{"compound": "AlNi", "space_group": "P213, cubic", "method": "DFT-r2SCAN", "unit-cell volume (8 atoms) [Å³]": 95.79, "volume per atom [Å³]": 11.97}
{"compound": "CeNiRu2B2", "space_group": "Cmmm", "method": "DFT-r2SCAN", "unit-cell volume [Å³]": 149.6, "number of formula units Z": 2}
{"compound": "beta-SrCN2", "space_group": "R-3m, rhombohedral", "method": "PET-OMat-S (machine-learned potential)", "unit-cell volume (hexagonal axes, 12 atoms) [Å³]": 212.2, "volume per atom [Å³]": 17.68}
{"compound": "Pb2SiC", "space_group": "P-6m2, hexagonal", "method": "rev-vdW-DF2", "remark": "doubtful: it relaxed to a cell whose proportions differ from the given one's by over 8%", "unit-cell volume (4 atoms) [Å³]": 109.7}
{"compound": "Ga5N2As2Sb", "space_group": "R3m, rhombohedral", "method": "DFT-r2SCAN", "unit-cell volume (hexagonal axes) [Å³]": 571.1, "number of atoms in the cell": 30}
{"compound": "TiScO", "space_group": "P4/nmm, tetragonal", "method": "DFT-r2SCAN", "unit-cell volume [Å³]": 80.04, "number of atoms in the cell": 6}
{"compound": "Rh9MoV2", "space_group": "R3m, rhombohedral", "method": "DFT-r2SCAN", "unit-cell volume (hexagonal axes, 36 atoms) [Å³]": 491.0}
{"compound": "In4BaGe2", "space_group": "P42/mnm, tetragonal", "method": "PET-OMat-S (machine-learned potential)", "unit-cell volume (Z = 2) [Å³]": 393.2}
{"compound": "scheelite-type HoLiF4", "method": "DFT-r2SCAN", "unit-cell volume [Å³]": 279.8, "number of atoms in the cell": 24}
{"compound": "V2ZrS4Se2", "space_group": "P-3m1, trigonal", "method": "r2SCAN+rVV10", "unit-cell volume [Å³]": 183.9, "number of atoms in the cell": 9, "volume per atom [Å³]": 20.44}
{"compound": "AlN", "space_group": "Fm-3m, cubic", "method": "DFT-PBE", "unit-cell volume (8 atoms) [Å³]": 67.86}
{"compound": "Co2Ru3Mo", "space_group": "P-6m2, hexagonal", "method": "rMS-RPBEl", "unit-cell volume [Å³]": 78.04, "number of atoms in the cell": 6, "volume per atom [Å³]": 13.01}
{"compound": "D88 Ti5Si3", "method": "DFT-PBE", "unit-cell volume [Å³]": 247.8, "number of atoms in the cell": 16}
{"compound": "Co2TaZr2", "space_group": "Immm, orthorhombic", "method": "revTPSS", "unit-cell volume [Å³]": 165.4, "number of atoms in the cell": 10, "volume per atom [Å³]": 16.54}
{"compound": "ε-FeSi", "space_group": "P213, cubic", "method": "MACE-MPA-0 (machine-learned potential)", "unit-cell volume [Å³]": 85.96, "number of formula units Z": 4}
{"compound": "CsHgF2", "space_group": "P-4m2", "method": "HSEsol", "unit-cell volume (16 atoms) [Å³]": 425.0}